* BaAu5Sn2 in Immm: r2SCAN meta-GGA theoretical density 12 g/cm3
* LiScTl2 in P4/mmm: r2SCAN meta-GGA R at λ = 450 nm 58 %, R at λ = 550 nm 62 %, R at λ = 633 nm 64 %, R at λ = 650 nm 64 %
* Y5BiSe4 in C2/m: r²SCAN+rVV10 modulus of rigidity 38.6 GPa, modulus of elasticity 99.6 GPa, Poisson coefficient 0.29, theoretical density 6.42 g/cm3, inverse volume compressibility 79.2 GPa, universal elastic anisotropy (A_U) 2.8
* gamma-Ni, at 600 K: r2SCAN meta-GGA 3rd-order/2nd-order force ratio in percent for thermal displacements with classical statistics 23, percent 4-phonon contribution to τ⁻¹ of heat-carrying phonons 29, off-diagonal contribution to lattice thermal conductivity in percent 1
* YOF in Pnma, H_i defect, in the growth that favours it most: r²SCAN with HSE06 band edges formation energy ΔE_f with the Fermi level at the center of the bandgap 1.65 eV
* TaRu3Ga2 in P4/mmm: HSE06 hybrid DFT enthalpy of formation -0.7 eV/atom
* Na2Mg(SeO4)2·2H2O in P-1, at 300 K: r2SCAN meta-GGA κ_L 1.9 W/mK, isotopically pure lattice thermal conductivity 1.9 W/mK, polycrystalline lattice thermal conductivity (100 nm grain size) 1.7 W/mK, thermal diffusivity of the lattice 0.76 mm²/s, isochoric volumetric heat capacity 2.47 MJ/(m³ K)
* corundum-type In2O3 in R-3c, +2.25% shear strain between [1-100] and [11-20]: BLYP (remark: doubtful) hole conductivity effective mass (directional harmonic mean) 1.636 m0
* RuCuBi2O6 in R3, at 6 GPa: PET-OMat-S (machine-learned potential) (remark: not the ground state) lowest optical-branch frequency at the BZ center (negative for an imaginary mode) 87.04 1/cm
* Fe3(BO3)2 in Pnnm: HSE06 hybrid DFT enthalpy of formation -2.0 eV/atom
* La6Co2Ir in P-31m: r²SCAN+rVV10 modulus of rigidity 7.8 GPa, modulus of elasticity 21.1 GPa, Poisson coefficient 0.35, theoretical density 6.64 g/cm3, inverse volume compressibility 20.6 GPa
* AcInTeO6 in P-31c: r2SCAN meta-GGA principal EFG component V_zz at the In site 6.36 ×10²¹ V/m², In-site field-gradient asymmetry parameter 0.00, magnitude of the In quadrupole coupling constant 119 MHz, position of the highest-frequency peak in the indium NQR spectrum 19.8 MHz, principal EFG component V_zz at the Ac site -17.1 ×10²¹ V/m², Ac-site field-gradient asymmetry parameter 0.00
* Ca4Mg (110) surface in P-421c, 5.0 Å film: vdW-DF2 (remark: doubtful: it includes the strain energy of another functional's geometry) surface energy per unit area 0.4 J m⁻²
* Zr2GaC in P63/mmc: WC volume 17 A^3/atom
* C8H20Br2CoO6 in P-1: r²SCAN+rVV10 VB effective density of states at room temperature 4.7e+20 per cm³, energy separation to the next valence band of the same spin 0.08 eV, energy separation between the spin-up and spin-down valence-band maxima 0.49 eV
* VIrRh4 in Cmmm: WC DOS within ~0.4 eV of E_F 0.856 states/eV per atom
* Mn5Fe4As2Se5 in C2/m: r2SCAN meta-GGA volume 18 A^3/atom
* RbCr3O8 in C2/m: r²SCAN+U elastic constant C44 20.0 GPa, elastic constant C55 13.5 GPa, elastic constant C66 23.1 GPa, elastic constant C15 -9.5 GPa, elastic constant C25 -3.3 GPa, elastic constant C35 -3.5 GPa
* CsCl-type FeSi: r2SCAN meta-GGA plasma frequency ω_p 2.2 eV, RMS Fermi speed 0.60 ×10⁶ m/s, logarithmic moment ω_ln of the Eliashberg function 17 meV, λ-weighted rms phonon frequency √⟨ω²⟩ 25 meV, EPC constant λ × second moment of the phonon energy ⟨ω²⟩ 35 meV², phonon energy ħω where cumulative λ(ω) reaches λ/2 16 meV
* In2Sn in C2/m: r2SCAN meta-GGA imaginary part of the interband dielectric function at 0.5 eV 134, imaginary part of the interband dielectric function at 0.75 eV 96, imaginary part of the interband dielectric function at 1 eV 71, imaginary part of the interband dielectric function at 1.25 eV 51, imaginary part of the interband dielectric function at 1.5 eV 38, imaginary part of the interband dielectric function at 2 eV 23
* AgCd2GaSe2S2 in Cm: r²SCAN+rVV10 and r²SCAN conduction-band Fröhlich electron–phonon coupling constant 0.453, electron polaron stabilization energy 12 meV, polaron effective mass m*_p (electron) 0.15 m0, Fröhlich coupling constant α for holes 0.920, polaronic binding energy of a hole 24 meV, mean polar LO phonon energy 26 meV
* LiBa2B5O10 in P21/m: r2SCAN meta-GGA enthalpy of formation -2.8 eV/atom
* ZrTaSi in I4/mmm, (001) surface: r2SCAN meta-GGA vacuum work function 3.0 eV
* YbZnPb, slab model of the (10-10) surface, about 8 Å thick, with Cd for the outermost Zn: HSE12 theoretical band-gap energy 0.0 eV
* TaRh2 in C2/m: DFT (PBEsol) volume 15 A^3/atom
* CeMg2Rh3 in P-3m1: r2SCAN meta-GGA enthalpy of formation -0.7 eV/atom
* AgScSi2O6 in C2/c, at 300 K: r2SCAN meta-GGA κ_L 3.1 W/mK, isotopically pure lattice thermal conductivity 3.2 W/mK, polycrystalline lattice thermal conductivity (100 nm grain size) 2.8 W/mK, thermal diffusivity of the lattice 1.3 mm²/s, isochoric volumetric heat capacity 2.42 MJ/(m³ K), anharmonic linewidth/frequency (heat-capacity-weighted, %) 2.2
* YMg2Pd2 in I4/mmm: r2SCAN meta-GGA average QTAIM atomic volume of Y 17.0 Å^3, average QTAIM atomic volume of Mg 6.9 Å^3, average QTAIM atomic volume of Pd 34.9 Å^3
* Sc8AsSe3S4 in R-3m: r2SCAN meta-GGA DOS at E_F 0.50 per eV per atom
* CaCdAsH in P63mc: r²SCAN+D3(BJ) volume 20 A^3/atom
* 2H-MoS2, Sn_Mo defect: r²SCAN+rVV10 with HSE06 band edges number of unpaired spins in charge state -1 1, number of unpaired spins in charge state -2 0.00
* Zr2CoCuZn in P21/m: r2SCAN meta-GGA elastic constant C44 59.1 GPa, elastic constant C55 32.8 GPa, elastic constant C66 63.4 GPa, elastic constant C15 -18.0 GPa, elastic constant C25 5.8 GPa, elastic constant C35 13.5 GPa